Computed values

1. rhombohedral Li4NdHo3Se8 [R-3m, no. 166]: r2SCAN shifted to the HSE06 gap (remark: 4f levels left out) computed onset above band gap 1.05 eV, onset of direct absorption at 10 per μm 3.44 eV, direct absorption at 589 nm 0.00 per μm, efficiency of an ideal solar cell 0.5 μm thick by direct absorption 3.1 %
2. C6H7IN2S [P-1]: r2SCAN+rVV10 shifted to the HSE06 gap computed onset above band gap 0.11 eV, onset of direct absorption at 10 per μm 2.85 eV, direct absorption at 589 nm 0.00 per μm, efficiency of an ideal solar cell 0.5 μm thick by direct absorption 14.3 %
3. monoclinic SrAlOsO5 [C2/c, no. 15]: r2SCAN shifted to the HSE06 gap computed onset above band gap 0.20 eV, onset of direct absorption at 10 per μm 2.72 eV, direct absorption at 589 nm 0.00 per μm, efficiency of an ideal solar cell 0.5 μm thick by direct absorption 8.0 %
4. monoclinic Sr2Mg2P3 [C2/m, no. 12]: r2SCAN shifted to the HSE06 gap computed onset above band gap 0.28 eV, onset of direct absorption at 10 per μm 2.49 eV, direct absorption at 589 nm 2.1 per μm, efficiency of an ideal solar cell 0.5 μm thick by direct absorption 21.3 %
5. triclinic MgNiCo5O12 [P1, no. 1]: r2SCAN+U+rVV10 shifted to the HSE06 gap computed onset above band gap 0.07 eV, onset of direct absorption at 10 per μm 2.70 eV, direct absorption at 589 nm 0.00 per μm, efficiency of an ideal solar cell 0.5 μm thick by direct absorption 11.3 %
6. rhombohedral Rb6PuO6 [R-3, no. 148]: r2SCAN shifted to the HSE06 gap computed onset above band gap 0.09 eV, onset of direct absorption at 10 per μm 4.11 eV, direct absorption at 589 nm 0.00 per μm, efficiency of an ideal solar cell 0.5 μm thick by direct absorption 3.0 %
7. rhombohedral Li3Tm3ZrSe8 [R-3m, no. 166]: r2SCAN shifted to the HSE06 gap (remark: 4f levels left out) computed onset above band gap 0.14 eV, onset of direct absorption at 10 per μm 2.87 eV, direct absorption at 589 nm 0.79 per μm, efficiency of an ideal solar cell 0.5 μm thick by direct absorption 18.5 %
8. Bi2TeS2 [R-3m]: r2SCAN+rVV10 shifted to the HSE06 gap computed onset above band gap 0.10 eV, onset of direct absorption at 10 per μm 2.00 eV, direct absorption at 589 nm 21 per μm, efficiency of an ideal solar cell 0.5 μm thick by direct absorption 24.7 %
9. 6H-perovskite Ba3CeRu2O9: r2SCAN shifted to the HSE06 gap computed onset above band gap 0.02 eV, onset of direct absorption at 10 per μm 1.87 eV, direct absorption at 589 nm 22 per μm, efficiency of an ideal solar cell 0.5 μm thick by direct absorption 30.1 %
10. Ba4TiN4 [P-1]: r2SCAN shifted to the HSE06 gap computed onset above band gap 0.19 eV, onset of direct absorption at 10 per μm 2.70 eV, direct absorption at 589 nm 2.0 per μm, efficiency of an ideal solar cell 0.5 μm thick by direct absorption 23.5 %
11. KHg2VBr8 [P-1]: r2SCAN+rVV10 shifted to the HSE06 gap computed onset above band gap 0.05 eV, onset of direct absorption at 10 per μm 3.81 eV, direct absorption at 589 nm 0.00 per μm, efficiency of an ideal solar cell 0.5 μm thick by direct absorption 4.4 %
12. monoclinic Cs2Y2UTe6 [C2/m, no. 12]: r2SCAN+rVV10 shifted to the HSE06 gap computed onset above band gap 0.60 eV, onset of direct absorption at 10 per μm 2.58 eV, direct absorption at 589 nm 0.14 per μm, efficiency of an ideal solar cell 0.5 μm thick by direct absorption 14.2 %
13. trigonal RbGeVBr6 [P312, no. 149]: r2SCAN+U+rVV10 shifted to the HSE06 gap computed onset above band gap 0.02 eV, onset of direct absorption at 10 per μm 1.71 eV, direct absorption at 589 nm 1.7 per μm, efficiency of an ideal solar cell 0.5 μm thick by direct absorption 24.4 %
14. CsTl2PuI6 [P1]: r2SCAN+rVV10 shifted to the HSE06 gap computed onset above band gap 0.56 eV, onset of direct absorption at 10 per μm 4.69 eV, direct absorption at 589 nm 0.00 per μm, efficiency of an ideal solar cell 0.5 μm thick by direct absorption 4.1 %
15. ZnPuCl6 [P-31m]: r2SCAN+rVV10 shifted to the HSE06 gap computed onset above band gap 0.07 eV, onset of direct absorption at 10 per μm 3.89 eV, direct absorption at 589 nm 0.00 per μm, efficiency of an ideal solar cell 0.5 μm thick by direct absorption 5.8 %
16. BaLuCo4O7 [Pna21]: r2SCAN+U shifted to the HSE06 gap computed onset above band gap 0.02 eV, onset of direct absorption at 10 per μm 2.00 eV, direct absorption at 589 nm 5.7 per μm, efficiency of an ideal solar cell 0.5 μm thick by direct absorption 21.9 %
17. CrSeS [P-6m2]: r2SCAN+rVV10 shifted to the HSE06 gap computed onset above band gap 0.23 eV, onset of direct absorption at 10 per μm 0.94 eV, direct absorption at 589 nm 19 per μm, efficiency of an ideal solar cell 0.5 μm thick by direct absorption 1.9 %
18. Ag8Cr3O12I2 [P63/m]: r2SCAN shifted to the HSE06 gap computed onset above band gap 0.12 eV, onset of direct absorption at 10 per μm 2.82 eV, direct absorption at 589 nm 0.00 per μm, efficiency of an ideal solar cell 0.5 μm thick by direct absorption 10.5 %
19. tetragonal Ag6TaNbS8 [P-4m2, no. 115]: r2SCAN+rVV10 shifted to the HSE06 gap computed onset above band gap 0.34 eV, onset of direct absorption at 10 per μm 3.36 eV, direct absorption at 589 nm 0.00 per μm, efficiency of an ideal solar cell 0.5 μm thick by direct absorption 5.5 %
20. orthorhombic CaFeB14 [Imma, no. 74]: r2SCAN shifted to the HSE06 gap computed onset above band gap 0.30 eV, onset of direct absorption at 10 per μm 1.94 eV, direct absorption at 589 nm 23 per μm, efficiency of an ideal solar cell 0.5 μm thick by direct absorption 22.5 %
21. orthorhombic Ag2BiInS4 [Pmn21, no. 31]: r2SCAN+rVV10 shifted to the HSE06 gap computed onset above band gap 0.40 eV, onset of direct absorption at 10 per μm 2.69 eV, direct absorption at 589 nm 0.00 per μm, efficiency of an ideal solar cell 0.5 μm thick by direct absorption 13.4 %
22. monoclinic Cs2Ga2As2O [C2/m, no. 12]: r2SCAN+rVV10 shifted to the HSE06 gap computed onset above band gap 0.41 eV, onset of direct absorption at 10 per μm 2.80 eV, direct absorption at 589 nm 1.0 per μm, efficiency of an ideal solar cell 0.5 μm thick by direct absorption 18.4 %
23. rhombohedral Na2NbI6 [R-3, no. 148]: r2SCAN+rVV10 shifted to the HSE06 gap computed onset above band gap 0.14 eV, direct absorption at 589 nm 1.4 per μm, efficiency of an ideal solar cell 0.5 μm thick by direct absorption 25.2 %
24. trigonal BaCoOsO6 [P312, no. 149]: r2SCAN+U shifted to the HSE06 gap computed onset above band gap 0.15 eV, onset of direct absorption at 10 per μm 2.78 eV, direct absorption at 589 nm 2.9 per μm, efficiency of an ideal solar cell 0.5 μm thick by direct absorption 19.6 %